compound & symmetry & system & method & computed bandgap energy [eV] \\
\hline
tetragonal AgCdGeNaSe$_4$ & I$\bar{4}$ & +1% axial strain in the [100] direction & GLLB-SC & 1.93 \\